Calculated properties

B8Fe72Nb11Si9 metallic glass | DFT-r2SCAN (remark: a learned potential made the glass; this method failed its lab check) | lattice thermal conductivity κ_L at 300 K 0.82 W/m·K
Ni0.8Al0.2 metallic glass | DFT-r2SCAN (remark: a learned potential made the glass; some cells are partly ordered; this method failed its lab check) | lattice thermal conductivity κ_L at 300 K 0.92 W/m·K
B26Co24Fe50 metallic glass | DFT-r2SCAN (remark: a learned potential made the glass; this method failed its lab check) | lattice thermal conductivity κ_L at 300 K 0.87 W/m·K